HfO2 [P42/nmc] was studied in AM05, where its unit-cell volume equals 65.68 Å³ and its number of formula units Z equals 2.